Simulation summary

We ran r2SCAN on TaZr7 (space group Fm-3m) and found that its Drude plasma energy ħΩ_p is 6.24 eV, its rms Fermi velocity ⟨v_F²⟩^(1/2) is 5.02 ×10⁵ m/s and its ρ0λ product is 6.48 ×10⁻¹⁶ Ω m².
When AlMo3B4 (space group Pmmm) is calculated with r2SCAN, the Drude plasma energy ħΩ_p is 4.44 eV, the rms Fermi velocity ⟨v_F²⟩^(1/2) is 4.87 ×10⁵ m/s, the ρ0λ product is 13.1 ×10⁻¹⁶ Ω m², the smallest principal plasma frequency is 2.70 eV, the max. plasma freq. is 5.50 eV and the resistivity × MFP along the best axis is 9.08 ×10⁻¹⁶ Ω m².
We ran r2SCAN on Sc3C2 (space group R-3c) and found that its Drude plasma energy ħΩ_p is 2.30 eV, its rms Fermi velocity ⟨v_F²⟩^(1/2) is 2.22 ×10⁵ m/s, its ρ0λ product is 22.4 ×10⁻¹⁶ Ω m², its smallest principal plasma frequency is 1.64 eV, its max. plasma freq. is 3.24 eV and its resistivity × MFP along the best axis is 12.6 ×10⁻¹⁶ Ω m².
We ran r2SCAN on V6Cr2Al (space group C2/m) and found that its Drude plasma energy ħΩ_p is 1.78 eV, its rms Fermi velocity ⟨v_F²⟩^(1/2) is 1.37 ×10⁵ m/s, its ρ0λ product is 23.9 ×10⁻¹⁶ Ω m², its smallest principal plasma frequency is 1.57 eV, its max. plasma freq. is 1.91 eV and its resistivity × MFP along the best axis is 21.7 ×10⁻¹⁶ Ω m².
We ran r2SCAN on Fe2Rh (space group P-3m1) and found that its Drude plasma energy ħΩ_p is 4.65 eV, its rms Fermi velocity ⟨v_F²⟩^(1/2) is 7.23 ×10⁵ m/s, its ρ0λ product is 19.5 ×10⁻¹⁶ Ω m², its smallest principal plasma frequency is 4.52 eV, its max. plasma freq. is 4.89 eV and its resistivity × MFP along the best axis is 17.0 ×10⁻¹⁶ Ω m².
We ran r2SCAN on AlZn4Sr2Si3 (space group P-4m2) and found that its Drude plasma energy ħΩ_p is 4.11 eV, its rms Fermi velocity ⟨v_F²⟩^(1/2) is 7.54 ×10⁵ m/s, its ρ0λ product is 25.4 ×10⁻¹⁶ Ω m², its smallest principal plasma frequency is 1.57 eV, its max. plasma freq. is 4.91 eV and its resistivity × MFP along the best axis is 18.5 ×10⁻¹⁶ Ω m².
When TiScGe (space group P-62m) is calculated with r2SCAN, the Drude plasma energy ħΩ_p is 1.08 eV, the rms Fermi velocity ⟨v_F²⟩^(1/2) is 1.28 ×10⁵ m/s, the ρ0λ product is 59.3 ×10⁻¹⁶ Ω m², the smallest principal plasma frequency is 1.04 eV, the max. plasma freq. is 1.10 eV and the resistivity × MFP along the best axis is 52.3 ×10⁻¹⁶ Ω m².
We ran r2SCAN on Fe2YAs2 (space group I4/mmm) and found that its Drude plasma energy ħΩ_p is 1.64 eV, its rms Fermi velocity ⟨v_F²⟩^(1/2) is 2.56 ×10⁵ m/s, its ρ0λ product is 51.1 ×10⁻¹⁶ Ω m², its smallest principal plasma frequency is 1.40 eV, its max. plasma freq. is 1.75 eV and its resistivity × MFP along the best axis is 44.7 ×10⁻¹⁶ Ω m².